Simulation summary

| Crystal | Functional | Remark | Result |
|---|---|---|---|
| co-substituted Au3In (Co on 4/18 Au sites, Al on 3/6 In sites) | DFT-r2SCAN | it fails the test of stability | relative volume of formation -3.62 %; formation energy -0.117 eV/atom; signed distance to the convex hull of competing phases (negative if stable) 0.090 eV/atom |
| FeGa3 phase | DFT-r2SCAN | - | relative volume of formation -10.4 %; formation energy -39.76 kJ/mol; signed distance to the convex hull of competing phases (negative if stable) -15.2 kJ/mol; E 187 GPa; modulus of hydrostatic compression 118 GPa; shear modulus G 76 GPa |
| Pt2Al3 phase | DFT-r2SCAN | - | relative volume of formation 1.74 %; formation energy -525 kJ/mol; signed distance to the convex hull of competing phases (negative if stable) -28.5 kJ/mol; E 221 GPa; modulus of hydrostatic compression 169 GPa; shear modulus G 86 GPa |
| AuGa2 with In substituted for 4 of the 14 Ga atoms | DFT-r2SCAN | - | relative volume of formation 1.63 %; formation energy -0.228 eV/atom; signed distance to the convex hull of competing phases (negative if stable) 0.022 eV/atom |
| PtSn phase | DFT-r2SCAN | - | relative volume of formation -5.33 %; formation energy -129.20 kJ/mol; signed distance to the convex hull of competing phases (negative if stable) -24.80 kJ/mol; E 132.800 GPa; modulus of hydrostatic compression 145.3 GPa; shear modulus G 49.3 GPa |
| AgIn2 phase | DFT-r2SCAN | - | relative volume of formation -3.84 %; formation energy -12.63 kJ/mol; signed distance to the convex hull of competing phases (negative if stable) -4.83 kJ/mol; E 51.000 GPa; modulus of hydrostatic compression 61.4 GPa; shear modulus G 18.7 GPa |
| co-substituted Cu10Sn3 (Au on 10/20 Cu sites, Ga on 2/6 Sn sites) | DFT-r2SCAN | it fails the test of stability | relative volume of formation -5.04 %; formation energy -0.0457 eV/atom; signed distance to the convex hull of competing phases (negative if stable) 0.070 eV/atom |
| Cu9In4 phase | DFT-r2SCAN | - | relative volume of formation -9.65 %; formation energy -28.5 kJ/mol; signed distance to the convex hull of competing phases (negative if stable) 18 kJ/mol |
| Cu3Al with Zn on 4 of 18 Cu sites | DFT-r2SCAN | - | relative volume of formation -4.50 %; formation energy -0.1889 eV/atom; signed distance to the convex hull of competing phases (negative if stable) 0.0134 eV/atom |
| co-substituted Ni3Sn4 (Cu on 4/9 Ni sites, Zn on 1/12 Sn sites) | DFT-r2SCAN | - | relative volume of formation -8.89 %; formation energy -0.1367 eV/atom; signed distance to the convex hull of competing phases (negative if stable) 0.0257 eV/atom |
| Pt2Al phase | DFT-r2SCAN | - | relative volume of formation -5.70 %; formation energy -262.2 kJ/mol; signed distance to the convex hull of competing phases (negative if stable) -6.0 kJ/mol |
| Cu5Sn4 with Ag substituted for 7 of the 15 Cu atoms | DFT-r2SCAN | - | relative volume of formation -1.99 %; formation energy 0.0131 eV/atom; signed distance to the convex hull of competing phases (negative if stable) 0.0484 eV/atom |
| Pd8Al21 phase | DFT-r2SCAN | - | relative volume of formation -0.810 %; formation energy -1569 kJ/mol; signed distance to the convex hull of competing phases (negative if stable) -5.5 kJ/mol |
| co-substituted AuGa (Cu on 2/12 Au sites, Sb on 2/12 Ga sites) | DFT-r2SCAN | it fails the test of stability | relative volume of formation 0.36 %; formation energy -0.1356 eV/atom; signed distance to the convex hull of competing phases (negative if stable) 0.0587 eV/atom |
| co-substituted Cu3Sn (Pt on 3/30 Cu sites, Zn on 3/10 Sn sites) | DFT-r2SCAN | - | relative volume of formation -7.29 %; formation energy -0.0813 eV/atom; signed distance to the convex hull of competing phases (negative if stable) 0.055 eV/atom |
| co-substituted Cu2Sb (Co on 6/16 Cu sites, Ga on 2/8 Sb sites) | DFT-r2SCAN | it fails the test of stability | relative volume of formation -11.54 %; formation energy 0.0621 eV/atom; signed distance to the convex hull of competing phases (negative if stable) 0.1439 eV/atom |
| PtAl2 phase | DFT-r2SCAN | - | relative volume of formation 9.19 %; formation energy -279.6 kJ/mol; signed distance to the convex hull of competing phases (negative if stable) -8.7 kJ/mol; E 120 GPa; modulus of hydrostatic compression 142 GPa; shear modulus G 44 GPa |
| Pd2Sn with Sb substituted for 4 of the 8 Sn atoms | DFT-r2SCAN | - | relative volume of formation -13.7 %; formation energy -0.489 eV/atom; signed distance to the convex hull of competing phases (negative if stable) 0.028 eV/atom |
| co-substituted AuSn2 (Ni on 3/8 Au sites, Pb on 8/16 Sn sites) | DFT-r2SCAN | it fails the test of stability | relative volume of formation 0.340 %; formation energy -0.0739 eV/atom; signed distance to the convex hull of competing phases (negative if stable) 0.075 eV/atom |
| Pd5In3 | DFT-r2SCAN | - | relative volume of formation -12.82 %; formation energy -454.24 kJ/mol; signed distance to the convex hull of competing phases (negative if stable) -10.24 kJ/mol; E 100.500 GPa; modulus of hydrostatic compression 142.9 GPa; shear modulus G 36.3 GPa |
| Ag3In with Sn substituted for 2 of the 5 In atoms | DFT-r2SCAN | - | relative volume of formation -5.66 %; formation energy -0.0176 eV/atom; signed distance to the convex hull of competing phases (negative if stable) 0.016 eV/atom |
| Au2Al with Fe substituted for 3 of the 16 Au atoms | DFT-r2SCAN | - | relative volume of formation -3.06 %; formation energy -0.2520 eV/atom; signed distance to the convex hull of competing phases (negative if stable) 0.0480 eV/atom |
| AgIn2 with Au on 2 of 8 Ag sites and Al on 2 of 16 In sites | DFT-r2SCAN | it fails the test of stability | relative volume of formation -2.94 %; formation energy -0.0658 eV/atom; signed distance to the convex hull of competing phases (negative if stable) 0.066 eV/atom |
| Cu3Al with Au on 7 of 18 Cu sites and Zn on 3 of 6 Al sites | DFT-r2SCAN | - | relative volume of formation -2.29 %; formation energy -0.186 eV/atom; signed distance to the convex hull of competing phases (negative if stable) -0.010 eV/atom |